Simulation summary

With r²SCAN+rVV10, we obtain for HfHSeI in R3m an electron occupation of the 5d subshell per hafnium atom of 2.9, an electron occupation of the 1s subshell per hydrogen atom of 1.1, a VBM-referenced center of mass of the occupied H 1s partial DOS of -4.88 eV, an electron occupation of the 4p subshell per selenium atom of 4.5, a VBM-referenced center of mass of the occupied Se 4p partial DOS of -2.17 eV and an electron occupation of the 5p subshell per iodine atom of 5.1.